{"formula": "hexagonal SrNiO3", "sg": "P63/mmc", "case": "+1.5% uniaxial strain along [1-100]", "xc": "HISS", "remark": "doubtful", "hole mass (harmonic mean over directions) [m_e]": 1.925}
{"formula": "CsRbGeBr2Cl2", "sg": "I4mm, no. 107", "xc": "DFT (PBEsol)", "hole mass (harmonic mean over directions) [m_e]": 0.135, "highest zone-centre vibration of the computed cell [cm⁻¹]": 202.1, "shear modulus (Hill average) [GPa]": 7.55, "Young's modulus (Hill average) [GPa]": 20.05, "elastic constant C11 [GPa]": 43.50, "elastic constant C12 [GPa]": 3.74}
{"formula": "BeSiP2", "sg": "Amm2, no. 38", "xc": "r2SCAN meta-GGA", "remark": "doubtful", "hole mass (harmonic mean over directions) [m_e]": 0.487}
{"formula": "GaBr2I", "sg": "C2/m, no. 12", "case": "pressurized to 6 GPa", "xc": "optB88-vdW", "hole mass (harmonic mean over directions) [m_e]": 1.003}
{"formula": "ordered CuGaS1.5Te0.5", "sg": "C2, no. 5", "xc": "DFT-LDA", "hole mass (harmonic mean over directions) [m_e]": 0.278}
{"formula": "C6H8N10O10", "sg": "P-1, no. 2", "xc": "r2SCAN+D3(BJ)", "remark": "doubtful: the cell isn't fully relaxed", "hole mass (harmonic mean over directions) [m_e]": 2.676}
{"formula": "KNaTeBr6", "sg": "P312", "xc": "r2SCAN meta-GGA", "remark": "doubtful", "hole mass (harmonic mean over directions) [m_e]": 3.841}
{"formula": "YScF6", "sg": "Fm-3m", "xc": "DFT (PBEsol)", "remark": "doubtful", "hole mass (harmonic mean over directions) [m_e]": 3.920}
{"formula": "GeIBr2", "sg": "C2/m", "xc": "r2SCAN+D3(BJ)", "hole mass (harmonic mean over directions) [m_e]": 2.176}
{"formula": "tantalum(V) oxide", "sg": "C2/m, no. 12", "case": "under biaxial strain of -2.25% in the (010) plane", "xc": "MN15-L", "hole mass (harmonic mean over directions) [m_e]": 1.252}
{"formula": "barium aluminum indium oxide Ba2AlInO5", "sg": "Fmm2, no. 42", "xc": "r2SCAN meta-GGA", "remark": "doubtful", "hole mass (harmonic mean over directions) [m_e]": 2.494}
{"formula": "CsAg2Br3", "sg": "Immm", "xc": "DFT (PBEsol)", "hole mass (harmonic mean over directions) [m_e]": 0.717, "shear modulus (Hill average) [GPa]": 7.64, "Young's modulus (Hill average) [GPa]": 20.86, "Poisson's ratio (Hill average)": 0.366, "longitudinal speed of sound in a polycrystal [km/s]": 2.613}